r²SCAN predicts that Ru2ZnZr [Fm-3m, cubic] has an E_form of -0.32 eV atom⁻¹.
r²SCAN gives CmNi2GeP [I4mm, tetragonal] an E_form of -0.84 eV atom⁻¹.
PBE predicts that MgGeP2 [R-3m] (remark: doubtful: it includes the strain energy of another functional's geometry) has an E_form of -0.09 eV atom⁻¹.
r²SCAN predicts that Au2KSn2 [P4/nmm, tetragonal] has an E_form of -0.30 eV atom⁻¹.
r²SCAN gives CFe6N [P312, trigonal] an E_form of 0.06 eV atom⁻¹.
HSEsol predicts that AuBeCsS2 [Cmme, orthorhombic] has an E_form of -0.97 eV atom⁻¹.
PBE gives ordered PbHf0.5Ti0.5O3 [P4/mmm, tetragonal] an E_form of -2.36 eV atom⁻¹.
r²SCAN gives Li2PS4Tm3 [R3m, rhombohedral] an E_form of -2.06 eV atom⁻¹.
HSE06 predicts that Cs2PoF6 [P-3m1] has an E_form of -2.59 eV atom⁻¹.
r2SCAN+U gives ilmenite NiO3Ti an E_form of -2.39 eV atom⁻¹. In experiments on it, the formation enthalpy is -1202.4 kJ/mol (298 K).
r²SCAN predicts that AlCoNi2 [P4/mmm, tetragonal] has an E_form of -0.32 eV atom⁻¹.
r²SCAN gives NaZnP [P63/mmc] an E_form of -0.55 eV atom⁻¹.
r2SCAN+rVV10 predicts that K2MgMo2O8·2H2O [P-1, triclinic] has an E_form of -2.01 eV atom⁻¹.
r2SCAN+rVV10 predicts that Cl6Li2Te [P-31m, trigonal] has an E_form of -1.38 eV atom⁻¹.
LDA predicts that Li2InGaTe4 [I-4] has an E_form of -0.59 eV atom⁻¹.
r²SCAN predicts that ordered W0.5Mo0.5Ge0.5Si1.5 [P4mm, tetragonal] has an E_form of -0.28 eV atom⁻¹.
rev-vdW-DF2 predicts that BaNNa [P4/nmm, tetragonal] has an E_form of -0.14 eV atom⁻¹.
r²SCAN predicts that NaTl-type LiZn [Fd-3m, cubic] has an E_form of -0.21 eV atom⁻¹.
r²SCAN predicts that CuFSSr [P4/nmm, tetragonal] has an E_form of -2.31 eV atom⁻¹.
r2SCAN+rVV10 predicts that Be2CaN2 [I4/mcm, tetragonal] has an E_form of -1.29 eV atom⁻¹.
r²SCAN predicts that BeGaNi2 [Fm-3m, cubic] has an E_form of -0.37 eV atom⁻¹.
r²SCAN predicts that Ba2N3Nb [C2/c, monoclinic] has an E_form of -1.26 eV atom⁻¹.
r²SCAN predicts that Tl3TaS4 [I-43m] has an E_form of -0.82 eV atom⁻¹.
PBEsol gives NbMoSi4 [Cmmm] an E_form of -0.57 eV atom⁻¹.